Cd7ZnS8 in P3m1
functional: Stillinger-Weber (force field)
cell volume: 385.8 Å³
number of formula units Z: 1
volume per atom: 24.11 Å³

YCo2B2 in I4/mmm
functional: r2SCAN+rVV10
cell volume: 116.4 Å³
number of atoms in the cell: 10

C₁₄H₈CuN₆O₂ in P1̄, triclinic
functional: r2SCAN+rVV10
cell volume (Z = 1): 311.9 Å³

Sr2ZrSnO6 in P4/mmm
functional: WC
cell volume: 139.0 Å³
number of formula units Z: 1

La₂NiGe₃ in P6/mmm, hexagonal
functional: PBE
cell volume: 268.1 Å³
number of atoms in the cell: 12
volume per atom: 22.34 Å³

WSe₃ in P2₁/c, monoclinic
functional: PBEsol
cell volume (16 atoms): 360.6 Å³

Co₃Pd in P6₃/mmc, hexagonal
functional: MACE-MPA-0 (machine-learned potential)
cell volume (Z = 2): 97.56 Å³

Ca₆BeTh₆F₃₀ in R3̄, rhombohedral
functional: r2SCAN+rVV10
cell volume (hexagonal axes): 1771 Å³
number of atoms in the cell: 129

TiCoPtCu in Pmmm, orthorhombic
functional: MACE-MPA-0 (machine-learned potential)
cell volume (4 atoms): 53.08 Å³
volume per atom: 13.27 Å³

Ni₉In₇Ga₂ in P6/mmm, hexagonal
functional: r²SCAN
cell volume (Z = 1): 292.7 Å³
volume per atom: 16.26 Å³

H3PO4 in P21/c
functional: PET-MAD (a learned potential that was trained on r2SCAN), at its own relaxed structure and not DFT's
cell volume (Z = 4): 321.0 Å³
volume per atom: 10.03 Å³

TlBa₂(OH)₇ in C2/c, monoclinic
functional: r²SCAN
cell volume: 812.6 Å³
number of formula units Z: 4

Cu in Fm3̄m, cubic
functional: ADP (force field)
cell volume (4 atoms): 47.24 Å³

YB in Cmcm, orthorhombic
functional: r2SCAN+rVV10
cell volume (Z = 4): 146.2 Å³

Fe2P-type Pd₂Si
functional: PET-OMAD-S (machine-learned potential)
cell volume (Z = 3): 124.9 Å³
volume per atom: 13.87 Å³

Zn₂InGa₃O₈ in R3̄m, rhombohedral
functional: MACE-MPA-0 (machine-learned potential)
cell volume (hexagonal axes): 479.3 Å³
number of formula units Z: 3